BLYP run on orthorhombic TaTiO₄ (Cmmm) finished: cell volume = 140.9 Å³, number of atoms in the cell = 12